First-principles data

r2SCAN+SOC run on Ni-Cu-Al compound Ni5Cu2Al (space group No. 139) finished: spin magnetisation = 0.23 T
r2SCAN+SOC run on Mn2Co5SiB2 (space group No. 127) finished: spin magnetisation = 1.14 T
r2SCAN+SOC run on Co-Pd compound Co2Pd (space group No. 139) finished: spin magnetisation = 1.30 T
r2SCAN+SOC run on Zr-Fe-In compound Zr4Fe2In5 (space group No. 10) finished: spin magnetisation = 0.09 T
r2SCAN+SOC run on Zr-Fe-In compound Zr3Fe8In (space group No. 160) finished: spin magnetisation = 1.02 T
r2SCAN+SOC run on Rb2CuBrCl3 (space group No. 41) finished: spin magnetisation = 0.06 T
r2SCAN+SOC run on Ca-Co-Zn compound CaCo4Zn8 (space group No. 139) finished: spin magnetisation = 0.34 T
r2SCAN+SOC run on Fe-Ni-Cu compound FeNi2Cu (space group No. 139) finished: spin magnetisation = 1.11 T
r2SCAN+SOC run on V-Al compound V7Al (space group No. 65) finished: spin magnetisation = 0.10 T
r2SCAN+SOC run on AgV2(P2O7)2 (space group No. 2) finished: spin magnetisation = 0.14 T